Simulation summary

At the DFT-PBEsol level, ZrTaC2 (space group R-3m) shows a conventional cell volume (hexagonal axes) of 141.2 Å³ and a number of atoms in the cell of 12. According to DFT-r2SCAN, rhombohedral lithium metavanadate (space group No. 148) has a conventional cell volume (hexagonal axes, Z = 6) of 289.8 Å³. At the DFT-PBE level, orthorhombic rhenium(VII) oxide (space group No. 19) (remark: it relaxed far from the starting structure) shows a conventional cell volume of 1230 Å³ and a number of atoms in the cell of 72. At the r2SCAN+rVV10 level, monoclinic thallium(I) oxalate (space group No. 14) shows a conventional cell volume of 244.0 Å³ and a number of formula units Z of 2. According to DFT-r2SCAN, orthorhombic AuPd3Mg2 (space group No. 65) has a conventional cell volume of 189.4 Å³ and a number of formula units Z of 2. At the DFT-r2SCAN level, NbWMn2 (space group Fm-3m) shows a conventional cell volume (16 atoms) of 218.7 Å³ and a volume per atom of 13.67 Å³. According to DFT-r2SCAN, tetragonal In2LaCa (space group No. 139) has a conventional cell volume (16 atoms) of 473.1 Å³. According to GFN1-xTB (tight binding), tetragonal Si3CGe2 (space group No. 119) has a conventional cell volume (12 atoms) of 220.1 Å³ and a volume per atom of 18.34 Å³. According to DFT-PBE, orthorhombic Au3K2Ge5 (space group No. 72) has a conventional cell volume (Z = 4) of 913.6 Å³ and a volume per atom of 22.84 Å³. According to DFT-PBEsol, tetragonal Al2Ag2Sr (space group No. 129) has a conventional cell volume (10 atoms) of 214.0 Å³. According to DFT-r2SCAN, hexagonal PbZn3Te4 (space group No. 186) has a conventional cell volume (16 atoms) of 522.4 Å³. At the r2SCANh level, tetragonal Mn2BaP2 (space group No. 139) shows a conventional cell volume (Z = 2) of 219.4 Å³ and a volume per atom of 21.94 Å³. According to SevenNet-l3i5 (machine-learned potential), tetragonal Al2ZnTa (space group No. 139) has a conventional cell volume of 125.0 Å³, a number of atoms in the cell of 8 and a volume per atom of 15.63 Å³. At the N12 level, tetragonal SnCs2Cl5I (space group No. 107) shows a conventional cell volume of 653.3 Å³ and a number of atoms in the cell of 18. According to LAK, trigonal GaB2N2P (space group No. 156) has a conventional cell volume of 60.06 Å³ and a number of atoms in the cell of 6. According to DFT-r2SCAN, rhombohedral Al4NiPt3 (space group No. 146) has a conventional cell volume (hexagonal axes) of 335.2 Å³ and a number of formula units Z of 3.